PbS(100) (Fm-3m) on Tl2PtCl6(100) (Fm-3m) was studied in r2SCAN+rVV10 with HSE06 band edges, where its barrier height for holes going from PbS to Tl2PtCl6 equals 2.23 eV.